Calculated properties

Calculations on Rb2TiO3 [Cmce, No. 64] with r2SCAN yield an electronic dielectric constant used for the polaron calculation of 2.85, a static dielectric constant used in the polaron calculation of 7.8 and an average LO phonon energy of 38 meV.
Calculations on Ag7Ge [Fm-3m] (+1% biaxial strain in the (001) plane, other dimensions held) with PBEsol yield a N(E) within ~0.2 eV of EF of 0.277 states/eV per atom, a total energy per atom referenced to zero strain of 2.204 meV per atom and a mean in-plane stress σ∥ (positive = tensile) of 2.210 GPa.
Calculations on CrOF [Pmmn] (scheme: MBD-FI, parts: layers) with HSE06+TS (on r²SCAN+U+rVV10's structures) yield an exfoliation energy per unit area (HSE06+TS-vdW) of 40.2 meV Å⁻².
Calculations on a La2Zr2O7(110) (Fd-3m)/Au(111) (Fm-3m) junction with r²SCAN+rVV10 (remark: an idealized interface; this method failed its lab check) yield a clamped-ion inverse interface capacitance of 6.4 m²/F and an EOT increase with ions held fixed of 2.2 angstrom.